Calculated properties

Calculations on Bi3SnSr3 in Pnma with r2SCAN+rVV10 yield a states at the Fermi level of 0.11 per eV per atom.
Calculations on Ti7Ca8GeO24 (110) in I4/m with r2SCAN yield a surface energy of 1.2 J/m².